compound & symmetry & theory & unit cell volume [Å³] & number of atoms in the cell & volume per atom [Å³] \\
\hline
hexagonal PbZnSe$_{2}$ & P$\bar{6}$m2, hexagonal & LDA & 230.1 & 8 & 28.76 \\